Simulation summary

| compound | space group | method | calculated band gap [eV] |
|---|---|---|---|
| monoclinic Au1 Cu2 Pd1 Pt1 | Cm, monoclinic | DFT-r2SCAN | 0.00 |
| orthorhombic Cr1 In2 O8 Te1 | Cmmm, orthorhombic | DFT-HSE06 | 2.46 |